Simulation summary

SnPF₇ (P1) was studied in r2SCAN and r2SCAN+rVV10, where its ε_inf equals 2.51, its ionic dielectric constant ε_ion equals 11.8, its RI equals 1.58, its linear birefringence equals 0.017, its sub-bandgap reflectance equals 0.051 and its high-frequency polarizability α_∞ equals 8.85 Å³ per formula unit.

Zr on La's site in LaMg3Bi3 (R-3) was studied in r2SCAN+rVV10 with HSE06 band edges (remark: further charges may be stable), where its number of unpaired spins in charge state +1 equals 0.00, its number of unpaired spins in charge state 0 equals 1 and its number of unpaired spins in charge state -1 equals 2.

Within r²SCAN, YScAl2N4 (C2/m) (-1.2% biaxial strain in the (010) plane) is found to have an average volume per atom of 10.5 Å³ per atom.

Ga₂In₅Sb₃As₄ (R3m) (-2.4% uniaxial strain along [0001]) was studied in r²SCAN (remark: without LO-TO splitting), where its highest optical phonon frequency at Γ equals 254 cm^-1.

The Cr_Cu defect in CuYS₂ (Pnma) (in the growth that favours it most) was studied in r2SCAN with HSE06 band edges, where its defect formation enthalpy with the Fermi energy at midgap equals 1.69 eV.

CuPd₃Ca₂ (R3̄m) was studied in r²SCAN, where its Fermi-level density of states equals 0.36 per eV per atom.

Within r²SCAN, Pd₂UP₂ (P3̄m1) is found to have an average volume per atom of 17.8 Å³ per atom.

Within r²SCAN, ZnAuBa (C2/m) is found to have a N(E_F) including spin-orbit coupling of 0.63 per eV per atom.

Within r2SCAN+rVV10, triclinic thallium antimony disulfide is found to have a ratio of bulk modulus to shear modulus of 2.35, a longitudinal sound velocity v_L of 2.61 km/s, a v_t of 1.36 km/s, a Debye sound velocity v_D of 1.52 km/s, a characteristic Debye temperature Θ of 152 K and a minimum lattice thermal conductivity of 0.33 W/m·K.

Ir₂ZnSe₄ (Fd3̄m) was studied in r²SCAN, where its Frohlich constant for electrons equals 0.096, its stabilisation energy of the electron polaron equals 1.7 meV, its conduction-band polaron mass equals 0.28 m_0 and its average longitudinal optical (LO) phonon energy equals 18 meV.

TiMn2Pt3 (Cmmm) was studied in r²SCAN, where its EFG tensor eigenvalue V_zz for Ti equals 0.25 ×10²¹ V/m², its EFG asymmetry (Ti) equals 0.16, its Ti quadrupolar coupling constant C_Q (absolute value) equals 1.51 MHz and its highest zero-field quadrupole resonance frequency of the Ti nuclei equals 0.322 MHz.

Within r²SCAN, ZnPtSr₃ (P2₁/m) is found to have an unscreened Drude plasma energy of 3.16 eV, a lowest bare plasma energy over all polarisations of 2.89 eV, a first (lowest) plasmon energy of 7.51 eV, a quasi-static Q_LSPR (−ε_1/ε_2) at 633 nm of 0.64, a solar absorptance of an opaque sample of 44 % and a visible transmittance T_vis at a film thickness of 10 nm of 53 %.

α-tin(II) selenide (Pnma) was studied in r2SCAN+rVV10, where its spontaneous polarization P_s equals 0.0 μC/cm².

Within r2SCAN with HSE06's shift, glassy (Al₂O₃)₀.₆₆₇(ZrO₂)₀.₃₃₃ (remark: a learned potential made the glass) is found to have a theoretical Tauc bandgap E_g of 5.562 eV and a n (λ = 633 nm) of 1.802.

Within DD-RSH-CAM, Cd on Si's site in beta-Si3N4 (P63/m) (remark: further charges may be stable) is found to have an emission bandwidth at 300 K for electron capture by a center of charge -1 of 0.73 eV.

Within r2SCAN+rVV10, Fd-3m Ge(100) on Fd-3m Si(100), fit 2 is found to have a shortest interatomic distance across the interface of 2.38 Å.